Cu2MgSiSe3S (Cm) | r2SCAN | Kurtz–Perry effective second-harmonic generation coefficient d$_{KP}$: 8.60 pm/V | d$_{max}$ for E(2ω) ∥ E(ω): 13.8 pm/V | Miller's delta: 0.042 pm/V
Al5 Sb3 Se3 (No. 25) | r2SCAN | Kurtz–Perry effective second-harmonic generation coefficient d$_{KP}$: 23.3 pm/V | d$_{max}$ for E(2ω) ∥ E(ω): 34.0 pm/V | Miller's delta: 0.089 pm/V
S3 Sb1 Tl3 (No. 160) | r2SCAN | Kurtz–Perry effective second-harmonic generation coefficient d$_{KP}$: 14.6 pm/V | d$_{max}$ for E(2ω) ∥ E(ω): 29.8 pm/V | Miller's delta: 0.028 pm/V
ZnS (P3m1) | r2SCAN | Kurtz–Perry effective second-harmonic generation coefficient d$_{KP}$: 7.33 pm/V | d$_{max}$ for E(2ω) ∥ E(ω): 11.4 pm/V | Miller's delta: 0.085 pm/V
dittmarite-type KMgPO$_4$·H$_2$O | r2SCAN | Kurtz–Perry effective second-harmonic generation coefficient d$_{KP}$: 0.50 pm/V | d$_{max}$ for E(2ω) ∥ E(ω): 1.16 pm/V | Miller's delta: 0.169 pm/V
C$_{12}$H$_{24}$CaCl$_2$N$_6$O$_7$ (No. 5) | r2SCAN | Kurtz–Perry effective second-harmonic generation coefficient d$_{KP}$: 0.34 pm/V | d$_{max}$ for E(2ω) ∥ E(ω): 0.59 pm/V | Miller's delta: 0.092 pm/V
hexagonal LiI | r2SCAN | Kurtz–Perry effective second-harmonic generation coefficient d$_{KP}$: 0.14 pm/V | d$_{max}$ for E(2ω) ∥ E(ω): 0.17 pm/V | Miller's delta: 0.016 pm/V
Mg1 Mo1 O6 Ti1 (No. 102) | r2SCAN | Kurtz–Perry effective second-harmonic generation coefficient d$_{KP}$: 7.23 pm/V | d$_{max}$ for E(2ω) ∥ E(ω): 11.4 pm/V | Miller's delta: 0.041 pm/V
ZnBeS2 (R3m) | r2SCAN | Kurtz–Perry effective second-harmonic generation coefficient d$_{KP}$: 4.27 pm/V | d$_{max}$ for E(2ω) ∥ E(ω): 7.56 pm/V | Miller's delta: 0.058 pm/V
Ag1 In5 S4 Se4 (No. 111) | r2SCAN | Kurtz–Perry effective second-harmonic generation coefficient d$_{KP}$: 26.6 pm/V | d$_{max}$ for E(2ω) ∥ E(ω): 36.3 pm/V | Miller's delta: 0.153 pm/V
Ge1 K1 La1 S4 (No. 4) | r2SCAN | Kurtz–Perry effective second-harmonic generation coefficient d$_{KP}$: 2.70 pm/V | d$_{max}$ for E(2ω) ∥ E(ω): 5.90 pm/V | Miller's delta: 0.061 pm/V
Cu1 S8 Sc4 Y1 (No. 160) | r2SCAN | Kurtz–Perry effective second-harmonic generation coefficient d$_{KP}$: 38.7 pm/V | d$_{max}$ for E(2ω) ∥ E(ω): 63.8 pm/V | Miller's delta: 0.173 pm/V
O7 Se1 Te1 Zn2 (No. 4) | r2SCAN | Kurtz–Perry effective second-harmonic generation coefficient d$_{KP}$: 1.01 pm/V | d$_{max}$ for E(2ω) ∥ E(ω): 1.79 pm/V | Miller's delta: 0.065 pm/V
Ge1 O1 Se2 Sr1 (No. 19) | r2SCAN | Kurtz–Perry effective second-harmonic generation coefficient d$_{KP}$: 1.19 pm/V | d$_{max}$ for E(2ω) ∥ E(ω): 1.62 pm/V | Miller's delta: 0.025 pm/V
Cu2 Se2 Si1 Te2 Zn1 (No. 5) | r2SCAN | Kurtz–Perry effective second-harmonic generation coefficient d$_{KP}$: 87.1 pm/V | d$_{max}$ for E(2ω) ∥ E(ω): 146 pm/V | Miller's delta: 0.129 pm/V
Cd1 Se1 Te4 Zn4 (No. 44) | r2SCAN | Kurtz–Perry effective second-harmonic generation coefficient d$_{KP}$: 42.0 pm/V | d$_{max}$ for E(2ω) ∥ E(ω): 59.5 pm/V | Miller's delta: 0.149 pm/V
Ga1 In3 P4 (No. 215) | r2SCAN | Kurtz–Perry effective second-harmonic generation coefficient d$_{KP}$: 56.5 pm/V | d$_{max}$ for E(2ω) ∥ E(ω): 77.2 pm/V | real part of the refractive index: 3.118 | Miller's delta: 0.085 pm/V
As1 Be2 P3 Sn2 (No. 5) | r2SCAN | Kurtz–Perry effective second-harmonic generation coefficient d$_{KP}$: 28.2 pm/V | d$_{max}$ for E(2ω) ∥ E(ω): 42.7 pm/V | Miller's delta: 0.036 pm/V
Ba1 Ge4 O9 (No. 150) | r2SCAN | Kurtz–Perry effective second-harmonic generation coefficient d$_{KP}$: 0.20 pm/V | d$_{max}$ for E(2ω) ∥ E(ω): 0.29 pm/V | Miller's delta: 0.018 pm/V
Be1 P4 Si2 Zn1 (No. 82) | r2SCAN | Kurtz–Perry effective second-harmonic generation coefficient d$_{KP}$: 29.7 pm/V | d$_{max}$ for E(2ω) ∥ E(ω): 40.5 pm/V | Miller's delta: 0.055 pm/V
Hg1 S4 Zn3 (No. 215) | r2SCAN | Kurtz–Perry effective second-harmonic generation coefficient d$_{KP}$: 17.4 pm/V | d$_{max}$ for E(2ω) ∥ E(ω): 23.7 pm/V | real part of the refractive index: 2.475 | Miller's delta: 0.129 pm/V
Ge1 S2 Sn1 (No. 31) | r2SCAN | Kurtz–Perry effective second-harmonic generation coefficient d$_{KP}$: 81.0 pm/V | d$_{max}$ for E(2ω) ∥ E(ω): 139 pm/V | Miller's delta: 0.062 pm/V
Ba2 In2 O5 (No. 25) | r2SCAN | Kurtz–Perry effective second-harmonic generation coefficient d$_{KP}$: 4.05 pm/V | d$_{max}$ for E(2ω) ∥ E(ω): 5.83 pm/V | Miller's delta: 0.104 pm/V
KB$_5$O$_6$(OH)$_4$·2H$_2$O (No. 41) | r2SCAN | Kurtz–Perry effective second-harmonic generation coefficient d$_{KP}$: 0.06 pm/V | d$_{max}$ for E(2ω) ∥ E(ω): 0.14 pm/V | Miller's delta: 0.041 pm/V
Al14 Ca12 O33 (No. 82) | r2SCAN | Kurtz–Perry effective second-harmonic generation coefficient d$_{KP}$: 0.11 pm/V | d$_{max}$ for E(2ω) ∥ E(ω): 0.15 pm/V | Miller's delta: 0.023 pm/V
In1 Sc1 Te3 (No. 36) | r2SCAN | Kurtz–Perry effective second-harmonic generation coefficient d$_{KP}$: 50.1 pm/V | d$_{max}$ for E(2ω) ∥ E(ω): 73.5 pm/V | Miller's delta: 0.077 pm/V